With r2SCAN meta-GGA, we obtain for Ir4Ru4Fe (space group I4/mmm) a magnetic moment per formula unit of 1.94 μB. With revPBE+D3, we obtain for α-MnS (space group Fm-3m) (remark: D3 may have made this false; in its own antiferromagnetic order) a magnetic moment per formula unit of 0.00 μB. Calculations on ZnCdK2F6 (space group Fm-3m) with r2SCAN meta-GGA yield a magnetic moment per formula unit of 0.00 μB. With DFT-LDA, we obtain for PtTiTe3S (space group P3m1) a magnetic moment per formula unit of 0.19 μB. With r2SCAN meta-GGA, we obtain for VF2 (space group P42/mnm) (remark: other calculations of this phase find no net moment) a magnetic moment per formula unit of 3.0 μB. Calculations on TlZr3C2 (space group P6_3/mmc) with r2SCAN meta-GGA yield a magnetic moment per formula unit of 0.00 μB. Calculations on NiLaAs (space group P6_3/mmc) with r2SCAN+rVV10 yield a magnetic moment per formula unit of 0.00 μB. Calculations on Cu8V (space group I4/mmm) with r2SCAN meta-GGA (remark: not the ground state) yield a magnetic moment per formula unit of 2.84 μB. With HSEsol, we obtain for MgScReN4 (space group P4122) a magnetic moment per formula unit of 0.00 μB. With GGA-PBE, we obtain for CdIBr (space group R-3) a magnetic moment per formula unit of 0.00 μB. With DFT-LDA, we obtain for ScB4 (space group P4/mbm) a magnetic moment per formula unit of 0.00 μB. Calculations on MnPb2O4 (space group P-42_1c) with vdW-DF3-opt2 (remark: in its own antiferromagnetic order) yield a magnetic moment per formula unit of 0.00 μB. Calculations on SnHg7Tl24Br40 (space group I-4m2) with HSEsol yield a magnetic moment per formula unit of 0.00 μB. Calculations on Al3CoCu2 (space group P4/mmm) with GGA-PBEsol yield a magnetic moment per formula unit of 0.37 μB. With r2SCAN+rVV10, we obtain for Nb3InO9 (space group P2_1) a magnetic moment per formula unit of 0.00 μB. With r2SCAN meta-GGA, we obtain for WTaB2 (space group Amm2) a magnetic moment per formula unit of 0.00 μB.